Calculated properties

Compound & Space group & Case & Theory & Remark & Result & lab value \\
\hline
LaRhAl$_4$Si$_2$ & P4/mmm, tetragonal & - & HSE06 hybrid DFT & - & density of electronic states g(E) within roughly 0.2 eV on either side of the Fermi level 0.214 states/eV per atom & - \\
Ni$_5$PdPt$_4$ & P4/mmm, tetragonal & - & r2SCAN meta-GGA & - & nearest-neighbour bond length d(Ni–Pt) 2.60 Å; nearest-neighbour bond length d(Ni–Pd) 2.61 Å & - \\
Na$_3$CrH$_6$ & C2/m, monoclinic & -1% (001) biaxial strain & HSE06 hybrid DFT & - & theoretical VBM–CBM gap 4.47 eV & - \\
CdBeS$_2$ & Pna2$_1$, orthorhombic & $\mathrm{S_{Cd}}$ defect & HSE06 hybrid DFT & - & ε(2+/+) − E$_v$ 0.02 eV; E$_c$ − ε(2+/+) 3.58 eV; ε(+/0) − E$_v$ 0.96 eV; donor ionization energy (+/0) 2.64 eV; acceptor ionization energy (0/-) 1.89 eV; E$_c$ − ε(0/-) 1.70 eV & - \\
amorphous Ge46Se54 & - & - & r²SCAN+rVV10 & a learned potential made the glass & average Ge Born effective charge Z* 2.20 e; average Se Born effective charge Z* -1.87 e & - \\
La$_4$SiO$_8$ & Pnma, orthorhombic & - & r2SCAN meta-GGA & - & highest polar LO phonon frequency 904 cm-1 & - \\
Mg(VO)4(PO4)4 & P1 & - & r²SCAN+U & - & electron effective mass along the a axis 1.0 m_e & - \\
PbMgOsO$_6$ & P312, trigonal & - & r2SCAN meta-GGA & - & Pb 6s partial density of states at the Fermi level per eV per Pb atom 0.033; Pb 6p partial density of states at the Fermi level per eV per Pb atom 0.052; Os 5d partial density of states at the Fermi level per eV per Os atom 0.23; O 2p partial density of states at the Fermi level per eV per O atom 0.042 & - \\
film of amorphous P$_{0.8}$Mg$_{0.2}$O$_{2.2}$ on 1L MoS$_2$ & - & - & dielectric-dependent PBE0 & a learned potential made the glass; this method failed its lab check & theoretical band gap of the dielectric 9.172 eV & - \\
K$_2$PI$_5$ & I4mm, tetragonal & - & r²SCAN+rVV10 & - & hole effective mass in the ab plane 1.4 m_e; hole effective mass along the c axis 5.0 m_e & - \\
KICl$_4$ & I4/mcm, tetragonal & - & r²SCAN+rVV10 & - & formation energy relative to the convex hull 0.0 meV per atom; crystal binding energy relative to isolated atoms 2.32 eV per atom; calculated density 2.78 g/cm³; ΔH$_f$ (incl. SOC) -1.056 eV per atom & KICl4 (monoclinic, H0_10, P21/c): formation enthalpy = -570 kJ/mol (298 K) \\
SrHCl(001) (P4/nmm) covered by Bi$_2$OS$_2$(001) (P4/nmm) & - & - & r²SCAN+rVV10 with HSE06 band edges & - & ΔE$_v$ (Bi$_2$OS$_2$ relative to SrHCl) 1.11 eV; ΔE$_c$ (Bi$_2$OS$_2$ relative to SrHCl) -2.99 eV & - \\